Calculated properties

At the DFT (PBE) level, BiIMg2 [R-3m, no. 166] shows a volume of the unit cell (hexagonal axes) of 445.1 Å³, a number of formula units Z of 3 and a volume per atom of 37.09 Å³.
At the SevenNet-0 (machine-learned potential) level, wurtzite-stannite Ag2HgSe4Sn shows a volume of the unit cell (Z = 2) of 467.5 Å³ and a volume per atom of 29.22 Å³.
At the PET-OMat-S (machine-learned potential) level, Cu2LaNi [R3m, no. 160] shows a volume of the unit cell (hexagonal axes, Z = 3) of 217.9 Å³.
According to PET-MAD-S 1.6 (machine-learned potential), MoP2 [P6_3/mmc, no. 194] has a volume of the unit cell of 179.4 Å³, a number of formula units Z of 4 and a volume per atom of 14.95 Å³.
At the r²SCAN+D3(BJ)-ATM level, AsNa2S4Sc [P2/m, no. 10] shows a volume of the unit cell (Z = 1) of 158.2 Å³.
At the MACE-MPA-0 (machine-learned potential) level, MgNi2O4 [Fd-3m, no. 227] shows a volume of the unit cell (56 atoms) of 580.5 Å³.
At the r²SCAN+rVV10 level, LaSbSc [I4/mmm, no. 139] shows a volume of the unit cell of 343.7 Å³ and a number of atoms in the cell of 12.
At the DFT (r2SCAN) level, TiTa2AlB4 [P63/mmc] shows a volume of the unit cell of 174.9 Å³ and a number of formula units Z of 2.
According to DFT (PBEsol), As4Ga3In3Sb2 [Cm, no. 8] has a volume of the unit cell of 656.5 Å³, a number of atoms in the cell of 24 and a volume per atom of 27.35 Å³.
At the DFT (r2SCAN) level, AgCrF5 [C2/c, no. 15] shows a volume of the unit cell of 370.7 Å³, a number of atoms in the cell of 28 and a volume per atom of 13.24 Å³.
According to DFT (PBEsol), AlAs3Ga2 [Imm2, no. 44] has a volume of the unit cell of 273.3 Å³ and a number of formula units Z of 2.
According to MACE-MPA-0 (machine-learned potential), HfO6Pb2Zr [P4/mmm, no. 123] has a volume of the unit cell (10 atoms) of 146.4 Å³.